{"compound": "delafossite AgScO₂", "method": "r2SCAN", "volume of the conventional unit cell (hexagonal axes, 12 atoms) [Å³]": 165.4, "volume per atom [Å³]": 13.78}
{"compound": "triclinic MgGa₂Se₂STe", "space_group": "P1", "method": "LDA", "conventional cell volume (7 atoms) [Å³]": 175.7}
{"compound": "tetragonal Nb₅Mo", "space_group": "P4/mmm", "method": "BLYP", "conventional cell volume [Å³]": 110.2, "number of atoms in the cell": 6}
{"compound": "trigonal Hf₃WFe₈", "space_group": "P3m1", "method": "PBE", "unit cell volume [Å³]": 163.4, "number of formula units Z": 1}
{"compound": "tetragonal TiV₂Tc₂", "space_group": "P4/mmm", "method": "r2SCAN", "volume of the conventional unit cell (Z = 2) [Å³]": 139.6}
{"compound": "Bi4SeTe5", "space_group": "Imm2", "method": "SevenNet-0 (machine-learned potential)", "volume of the unit cell [Å³]": 672.8, "number of formula units Z": 2}
{"compound": "tetragonal SrRhO", "space_group": "P4₂/mmc", "method": "PBEsol", "unit cell volume [Å³]": 106.0, "number of formula units Z": 2}
{"compound": "orthorhombic Ba₅N₄", "space_group": "Cmce", "method": "r2SCAN", "unit cell volume (36 atoms) [Å³]": 814.2}
{"compound": "hexagonal Y₆CoBi₂", "space_group": "P-62m", "method": "PET-OMat-S (machine-learned potential)", "unit cell volume (9 atoms) [Å³]": 250.7}
{"compound": "tetragonal HfMoTi₂N₄", "space_group": "I-4m2", "method": "PBEsol", "cell volume [Å³]": 160.0, "number of formula units Z": 2}
{"compound": "orthorhombic AlB₃N₂P₂", "space_group": "Pmm2", "method": "PBEsol+D3(BJ)", "cell volume [Å³]": 97.06, "number of atoms in the cell": 8, "volume per atom [Å³]": 12.13}
{"compound": "NiAs-type CuSn", "space_group": "P63/mmc", "method": "PBE", "unit cell volume [Å³]": 77.40, "number of atoms in the cell": 4}